Calculated properties

Compound & Symmetry & Method & Remark & Result & lab value \\
\hline
cubic PdPtIn$_{2}$ & #225 & DFT-r2SCAN & - & density 12.56 g/cm³; energy above competing phases 60 meV/atom; cohesive energy 4.19 eV/atom; states at Fermi level 0.31 per eV per atom & - \\
amorphous As$_{33}$Se$_{67}$ (at.%) & - & r2SCAN+rVV10 & a learned potential made the glass & density 4.40 g/cm³ & - \\
orthorhombic Ag$_{2}$GeS$_{3}$ & #36 & DFT-r2SCAN & - & density 4.76 g/cm³; energy above competing phases 5 meV/atom; cohesive energy 3.36 eV/atom & density 4.82 g/cm³ (orthorhombic, experimental) \\
TmPdSn & P-62m & DFT-r2SCAN & - & density 10.38 g/cm³; energy above competing phases -104 meV/atom; states at Fermi level 0.33 per eV per atom & - \\